DFT results

1. ZrGe [F-43m]: LAK (remark: doubtful: it includes the strain energy of another functional's geometry) energy per atom referenced to the Pnma structure 974.2 meV atom⁻¹